compound	method	remark	result	expt.
monoclinic As2Te3(100) with a cubic ZnS(110) overlayer	r2SCAN+rVV10 with HSE06 band edges	-	valence offset (film less substrate) -1.27 eV; conduction offset (film less substrate) 1.47 eV	-
tetragonal ZnSnP2(110) with a tetragonal ZnGeAs2(110) overlayer	r2SCAN+rVV10 with dielectric-dependent hybrid r2SCAN band edges	not checked against measurements	valence offset (film less substrate) 0.43 eV; conduction offset (film less substrate) -0.38 eV	-
tetragonal Ba2ZnN2(001) with a monoclinic Ga4GeO8(001) overlayer	r2SCAN+rVV10 with HSE06 band edges	-	valence offset (film less substrate) -4.45 eV; conduction offset (film less substrate) -1.39 eV	-
monoclinic V2Se9(110) with an orthorhombic SrHfO3(010) overlayer	r2SCAN+rVV10 with HSE06 band edges	-	valence offset (film less substrate) -1.93 eV; conduction offset (film less substrate) 2.28 eV	-
tetragonal BaTiO3(110) with an orthorhombic InGaN2(100) [wurtzite (11-20)] overlayer, coincidence cell 2	r2SCAN+rVV10 with HSE06 band edges	-	valence offset (film less substrate) 1.61 eV; conduction offset (film less substrate) -0.0790 eV	-
I-42d CuInTe2(110) on F-43m GaSb(110)	HSE	-	valence offset (film less substrate) -0.33 eV	-
hexagonal GaN(10-10) with a trigonal SiO2(10-10) overlayer	r2SCAN+rVV10 with HSE06 band edges	-	valence offset (film less substrate) -1.56 eV; conduction offset (film less substrate) 3.10 eV	the interface of GaN with SiO2: valence band offset = 3.2 eV (GaN's edge is the higher, jet vapour deposited SiO2, F-N plot), conduction band offset = 3.6 eV (SiO2's edge is the higher, MBE film, in situ XPS/UPS)
rhombohedral GeSb2Te4(0001) with a cubic SrO(100) overlayer	r2SCAN+rVV10 with HSE06 band edges	-	valence offset (film less substrate) -0.714 eV; conduction offset (film less substrate) 3.83 eV	-
cubic ZnCr2O4(111) with a rhombohedral ZrCl2(0001) overlayer	r2SCAN+rVV10 with HSE06 band edges	-	valence offset (film less substrate) 2.39 eV; conduction offset (film less substrate) -0.50 eV	-
orthorhombic Si2CN4(100) with a cubic KHgF3(100) overlayer	r2SCAN+rVV10 with HSE06 band edges	-	valence offset (film less substrate) -0.0828 eV; conduction offset (film less substrate) -3.68 eV	-
P21/c As2S3(010) on R-3c Al2O3(0001)	r2SCAN+rVV10 with HSE06 band edges	-	valence offset (film less substrate) 0.210 eV; conduction offset (film less substrate) -5.28 eV	-
F-43m CdSe(100) on I-42d ZnSnAs2(100), fit 3	HSE	not checked against measurements	valence offset (film less substrate) -0.73 eV; conduction offset (film less substrate) 0.00 eV	-
orthorhombic BaTiO3(100) with a trigonal CaZn2P2(0001) overlayer	r2SCAN+rVV10 with HSE06 band edges	-	valence offset (film less substrate) 3.05 eV; conduction offset (film less substrate) 1.03 eV	-
tetragonal FeGa3(001) with a tetragonal MgF2(110) overlayer	r2SCAN+rVV10 with HSE06 band edges	-	valence offset (film less substrate) -6.76 eV; conduction offset (film less substrate) 1.95 eV	-
Fd-3m Ge(100) on Amm2 BaTiO3(100)	r2SCAN+rVV10 with HSE06 band edges	-	valence offset (film less substrate) 3.21 eV; conduction offset (film less substrate) 0.366 eV	the interface of Ge with BaTiO3: conduction band offset = 0.1 eV (in size, approximate; epitaxial a-axis film on Ge with half-monolayer Sr template)
orthorhombic BaCu2S2(100) with a monoclinic YTaO4(010) overlayer	r2SCAN+rVV10 with HSE06 band edges	-	valence offset (film less substrate) -3.66 eV; conduction offset (film less substrate) -0.05 eV	-
orthorhombic Te2SO7(010) with an orthorhombic OsAs2(101) overlayer	r2SCAN+rVV10 with HSE06 band edges	-	valence offset (film less substrate) 3.99 eV; conduction offset (film less substrate) 0.416 eV	-
orthorhombic Sr2In2O5(100) with an orthorhombic SrHfO3(010) overlayer	r2SCAN+rVV10 with HSE06 band edges	-	valence offset (film less substrate) -0.655 eV; conduction offset (film less substrate) 2.79 eV	-
P63mc MgTe(11-20) on I-4 Cu2ZnSnS4(001)	r2SCAN+rVV10 with HSE06 band edges	-	valence offset (film less substrate) 0.374 eV; conduction offset (film less substrate) 2.16 eV	-
tetragonal MgF2(100) with a tetragonal Sr4As2O(101) overlayer	r2SCAN+rVV10 with HSE06 band edges	-	valence offset (film less substrate) 6.70 eV; conduction offset (film less substrate) -1.19 eV	-
tetragonal InGaAs2(100) [zincblende (110)] with a tetragonal AgInSe2(110) overlayer	r2SCAN+rVV10 with HSE06 band edges	-	valence offset (film less substrate) -0.593 eV; conduction offset (film less substrate) -0.269 eV	-
tetragonal HfO2(001) with a cubic RbF(100) overlayer	r2SCAN+rVV10 with HSE06 band edges	-	valence offset (film less substrate) 1.39 eV; conduction offset (film less substrate) 2.83 eV	-
cubic SiGe(110) with a rhombohedral Bi2Te3(0001) overlayer	r2SCAN+rVV10 with HSE06 band edges	-	valence offset (film less substrate) 0.00310 eV; conduction offset (film less substrate) -0.743 eV	-
tetragonal MgSb2O6(101) with a tetragonal Sr3SiO5(110) overlayer	r2SCAN+rVV10 with HSE06 band edges	-	valence offset (film less substrate) 2.34 eV; conduction offset (film less substrate) 4.68 eV	-
monoclinic Cu2GeSe3(010) with a cubic YNiBi(110) overlayer	r2SCAN+rVV10 with HSE06 band edges	-	valence offset (film less substrate) 0.61 eV; conduction offset (film less substrate) 0.34 eV	-
I-42d CuGaS2(110) on C2/c Y2SiO5(20-1)	r2SCAN+rVV10 with HSE06 band edges	-	valence offset (film less substrate) 2.98 eV; conduction offset (film less substrate) -1.40 eV	-
tetragonal AgAlTe2(101) with a monoclinic Nb2O5(100) overlayer	r2SCAN+rVV10 with HSE06 band edges	-	valence offset (film less substrate) -3.55 eV; conduction offset (film less substrate) -1.40 eV	-
cubic CaF2(111) with an orthorhombic Au2O3(100) overlayer	r2SCAN+rVV10 with HSE06 band edges	-	valence offset (film less substrate) 2.74 eV; conduction offset (film less substrate) -4.25 eV	-
R3m MoS2(0001) on P42/mbc PdSe(001)	r2SCAN+rVV10 with HSE06 band edges	-	valence offset (film less substrate) -0.308 eV; conduction offset (film less substrate) 0.194 eV	-
cubic CdTe(110) with a tetragonal AlGaAs2(112) [zincblende (110)] overlayer	r2SCAN+rVV10 with HSE06 band edges	-	valence offset (film less substrate) 0.19 eV; conduction offset (film less substrate) 0.65 eV	-
orthorhombic DyCl3(010) with an orthorhombic Si2N2O(110) overlayer	r2SCAN+rVV10 with HSE06 band edges	4f levels left out	valence offset (film less substrate) 1.48 eV; conduction offset (film less substrate) 3.34 eV	-
triclinic Ca2V2O7(100) with a cubic BeS(100) overlayer	r2SCAN+rVV10 with HSE06 band edges	-	valence offset (film less substrate) 2.43 eV; conduction offset (film less substrate) 2.00 eV	-